Calculated properties

r²SCAN run on Ba3Ga4Rh2 (C2/m, no. 12) finished: electronic DOS at the Fermi energy = 0.63 per eV per atom
r²SCAN+rVV10 run on Eu4Bi2O (I4/mmm) finished: stiffness matrix element C11 = 99.5 GPa, stiffness matrix element C12 = 24.4 GPa, stiffness matrix element C13 = 24.3 GPa, stiffness matrix element C33 = 86.3 GPa, stiffness matrix element C44 = 22.0 GPa, stiffness matrix element C66 = 37.4 GPa
r²SCAN+rVV10 run on Pnnm CuSe2(010)/Pna2_1 MgGeN2(010) (remark: this method failed a lab check: work of separation) finished: W_sep = 0.83 J/m²
r²SCAN run on V3Ge/AlN(10-10) interface finished: interfacial energy γ = 1.84 J/m²
r²SCAN run on ordered CuGa1.5Al0.5 (P-4m2, no. 115) finished: electronic DOS at the Fermi energy = 0.29 per eV per atom
r²SCAN run on La2CuZnO6 (R-3) finished: PDOS(EF) of lanthanum 5d orbitals per eV per atom of La = 0.007, PDOS(EF) of lanthanum 4f orbitals per eV per atom of La = 0.005, PDOS(EF) of copper 3d orbitals per eV per atom of Cu = 0.29, PDOS(EF) of zinc 3d orbitals per eV per atom of Zn = 0.067, PDOS(EF) of oxygen 2p orbitals per eV per atom of O = 0.16
r²SCAN with HSE06 band edges run on ordered ZnSe0.75S0.25 (P-43m, no. 215), F on the S site (F_S), at the chemical potential limit most favorable to the defect finished: formation energy at the VBM for charge state +1 = -0.35 eV, formation energy at the VBM for charge state -1 = 3.84 eV
rVV10 run on ordered Pb2CdSe2.5Te0.5 (P-3m1, no. 164) (remark: doubtful: it includes the strain energy of another functional's geometry) finished: enthalpy of formation = -0.50 eV per atom
r²SCAN run on Ag2InSn (Amm2, no. 38) finished: shear modulus of elasticity = 15.3 GPa, Young's modulus of elasticity = 42.5 GPa, transverse contraction ratio = 0.39, D_calc = 8.64 g/cc, bulk modulus (K) = 63.3 GPa, AU = 1.2
r²SCAN+U, scaled to measurement run on ordered Mg0.5Cd0.25Zn0.25S (I-42m, no. 121) finished: Mn²⁺ luminescence energy from r2SCAN+U = 2.26 eV
r²SCAN with spin–orbit coupling run on AuInO2 (R-3m, no. 166) (remark: The undoped crystal's own electrons and holes change the coefficient by 10 μV/K or more up to 10¹⁸ per cm³ at 300 K, up to 10²⁰ at 600 K and up to 10²⁰ at 900 K, and the second set's often at heavier doping and lower temperature too. Those values hang on the gap, and on giving electrons and holes the same relaxation time. r2SCAN usually makes a gap too narrow. HSE06 gives these bands a gap of 0.95 eV) finished: undoped electrical conductivity over relaxation time at 300 K = 0.072 ×10¹⁸ per Ω m s, undoped electrical conductivity over relaxation time at 600 K = 1.3 ×10¹⁸ per Ω m s, undoped electrical conductivity over relaxation time at 900 K = 4.2 ×10¹⁸ per Ω m s
r²SCAN with spin–orbit coupling run on C8H5NO8U (C2/c, no. 15) finished: spin splitting ΔEVB = 0.00 meV, linear-in-k valence-band spin-splitting parameter = 0.00 eV Å, conduction-band spin splitting Δc = 0.00 meV, coefficient α of the linear-in-k spin splitting in the conduction band = 0.00 eV Å
r²SCAN+rVV10 run on Na3Pm2BiSe6 (C2/m) (remark: 4f levels left out) finished: E above hull = 1 meV atom⁻¹, D_calc = 5.45 g/cc, SOC-corrected formation energy = -1.573 eV per atom
r²SCAN+rVV10 run on HgLi3Sb4Sr2 (P-4m2, no. 115) finished: unscreened Drude plasma frequency ħω_p = 4.50 eV, minimum Drude plasma frequency over polarization directions = 0.23 eV, lowest plasmon frequency = 12.28 eV, solar energy absorption of an opaque layer = 53 %, VLT (10 nm film) = 43 %, width of the photon-energy range with hyperbolic dispersion = 1.01 eV
PBEsol+DMFT at 600 K with a fixed double counting run on Ti5Co2CuC5 (P4/mmm), double counting: fixed, bands: pbesol, kelvin: 600 finished: magnetic-ion character at the poorer band edge in DMFT, set to 0 if gapless or if a wide band determines the gap = 0.00 %
r²SCAN+rVV10 run on InLa4SeTe2 (P2/m, no. 10) finished: plasma energy ħω_p = 2.70 eV, Fermi velocity vF (rms) = 4.11 ×10⁵ m/s, ρ0λ product = 29.9 ×10⁻¹⁶ Ω m², lowest Drude plasma frequency = 2.50 eV, maximum plasma energy ħω_p = 3.08 eV, ρ × λ (best axis) = 25.6 ×10⁻¹⁶ Ω m²
r²SCAN run on O3SnZn (Pnma, no. 62) (remark: has imaginary modes; without LO-TO splitting) finished: ω_max(Γ) = 706 cm⁻¹
r²SCAN+U run on CsF6MgPu (Imma, no. 74) finished: magnetization = 0.38 T
r²SCAN+rVV10 run on C18H18O2S2 (P2_1/c, no. 14) finished: mean atomic volume = 9.7 Å^3/atom
r²SCAN run on bulk 2H-MoS2, As hopping between interstitial positions, q=+1, unpaired electrons: 2 (remark: r2SCAN's barrier changed by -0.21 eV from the smaller supercell to the larger, so it may not be converged in the cell's size; If the spin changes on the way, to 0 unpaired electrons, the barrier in r2SCAN could be as low as 0.26 eV; If the spin changes on the way, to 0 unpaired electrons, the barrier in HSE06 could be as low as 0.18 eV) finished: migration barrier in the (0 0 1) plane = 0.37 eV
r²SCAN run on GeHf2NiSi (C2/m, no. 12) finished: shear modulus of elasticity = 82.9 GPa, Young's modulus of elasticity = 214 GPa, transverse contraction ratio = 0.29, D_calc = 10.8 g/cc, bulk modulus (K) = 167 GPa, AU = 0.43
r²SCAN+rVV10 run on Au2Pb2ScY (P3m1, no. 156) (remark: doubtful: it includes the strain energy of another functional's geometry) finished: enthalpy of formation = -0.65 eV per atom
a dielectric-dependent hybrid with spin–orbit coupling run on interface of SrHf0.75Sn0.25O3 with SrZr0.75Sn0.25O3 on a (001) SrHf0.75Sn0.25O3 substrate finished: valence band discontinuity ΔEv (positive if higher in the first layer) = -0.035 eV, theoretical band gap Eg of the first layer = 6.666 eV, theoretical band gap Eg of the second layer = 6.285 eV
r²SCAN run on Cr3Na4NpS8 (R-3m, no. 166), neptunium-237 Mössbauer spectra finished: Np isomer shift relative to NpAl2 = 6 mm/s